DFT results

- wurtzite SeZn [P63mc]: SevenNet-0 (machine-learned potential) volume of the unit cell 94.80 Å³, number of formula units Z 2
- α-quartz O2Si: Vashishta (force field) volume of the unit cell 113.2 Å³, number of atoms in the cell 9, volume per atom 12.58 Å³
- B-O5Ta2: r²SCAN+rVV10 volume of the unit cell 331.0 Å³, number of formula units Z 4
- chiolite-type Cr3F14Na5: r²SCAN+U volume of the unit cell (Z = 2) 541.2 Å³
- CsFeO2 [Cc]: r²SCAN+U volume of the unit cell 593.0 Å³, number of atoms in the cell 32
- InNY2 [Cmcm]: GGA-PBEsol volume of the unit cell (Z = 4) 317.1 Å³
- Co2IrSi5Ti [P3m1]: r²SCAN volume of the unit cell (9 atoms) 125.7 Å³
- Ba2TlAlO5 [Imma]: MACE-MPA-0 (machine-learned potential) volume of the unit cell 599.4 Å³, number of atoms in the cell 36
- Ba2S6TaZr [R-3m]: r²SCAN volume of the unit cell (hexagonal axes, Z = 6) 1473 Å³, volume per atom 24.55 Å³
- trigonal Te [P3121]: LDA volume of the unit cell 96.42 Å³, number of atoms in the cell 3
- GeRu4SnTi2 [I41/amd]: r²SCAN+rVV10 volume of the unit cell (32 atoms) 461.1 Å³
- Cl2H4O2Sr [C2/m]: vdW-DF-C09 volume of the unit cell 281.9 Å³, number of atoms in the cell 18
- CdMg2O4Zn [P4mm]: MACE-MPA-0+D3(BJ) (machine-learned potential) volume of the unit cell 85.78 Å³, number of formula units Z 1
- CaCdCu4O6 [Pmm2]: HISS volume of the unit cell (Z = 1) 143.1 Å³
- C16H19NO [P-1]: r²SCAN+rVV10 volume of the unit cell (74 atoms) 632.0 Å³
- AuSn2 [I4/mcm]: LDA volume of the unit cell (Z = 4) 272.2 Å³
- Ca2ClFeO3 [P4/nmm]: SevenNet-l3i5 (machine-learned potential) volume of the unit cell (14 atoms) 210.8 Å³
- W5MoN6 [P-6m2]: LDA volume of the unit cell (Z = 1) 119.2 Å³
- Ga2NP3Sb2 [P3m1]: r²SCAN volume of the unit cell 175.6 Å³, number of atoms in the cell 8
- B2 AuTi: GGA-PBE volume of the unit cell 35.04 Å³, number of atoms in the cell 2
- C6Hf5Zr [C2/m]: r²SCAN volume of the unit cell 301.1 Å³, number of formula units Z 2
- H2NaRb [Amm2]: GGA-PBEsol volume of the unit cell (24 atoms) 479.9 Å³
- B4RuSc [Cmmm]: r²SCAN volume of the unit cell (24 atoms) 225.8 Å³
- CoRhS4 [P21/c]: r²SCAN volume of the unit cell (12 atoms) 180.5 Å³
- PbS3Sr2 [Immm]: WC volume of the unit cell 320.2 Å³, number of formula units Z 2, volume per atom 26.68 Å³
- Ag5MgZn2 [I4/mmm]: GGA-PBEsol volume of the unit cell 258.1 Å³, number of formula units Z 2, volume per atom 16.13 Å³
- CdMg2O5Zn2 [Imm2]: MACE-MPA-0 (machine-learned potential) volume of the unit cell 262.9 Å³, number of atoms in the cell 20
- Cs2O7Zr3 [P-1]: r²SCAN+rVV10 volume of the unit cell (Z = 2) 447.6 Å³, volume per atom 18.65 Å³
- Cd4ZnO5 [R-3m]: SevenNet-0 (machine-learned potential) volume of the unit cell (hexagonal axes) 388.3 Å³, number of formula units Z 3, volume per atom 12.94 Å³
- GaIn3Se4 [I-42m]: GGA-PBEsol volume of the unit cell 408.8 Å³, number of atoms in the cell 16
- Be3N3Sc [P-31m]: r²SCAN volume of the unit cell 116.5 Å³, number of atoms in the cell 14
- MoW4 [Fmmm]: EAM (force field) volume of the unit cell 316.9 Å³, number of atoms in the cell 20